First-principles data

| crystal | symmetry | method | result |
|---|---|---|---|
| Au4 Bi1 Pd3 | I4/mmm | DFT-r2SCAN | hull distance 77 meV atom⁻¹; E_coh 3.61 eV per atom; N(EF) 0.36 per eV per atom; unrenormalized Sommerfeld coefficient γ0 6.80 mJ/(mol K²); density ρ 15.41 g/cm³; ΔHf (incl. SOC) -0.051 eV per atom |
| Hf1 Pt4 Sb4 Zr2 | I-42m | DFT-r2SCAN | heat capacity at 50 K and constant volume 96 J/(mol K); heat capacity at 100 K and constant volume 195 J/(mol K); heat capacity at 200 K and constant volume 250 J/(mol K); heat capacity at 298 K and constant volume 263 J/(mol K); heat capacity at 600 K and constant volume 272 J/(mol K); heat capacity at 1000 K and constant volume 273 J/(mol K) |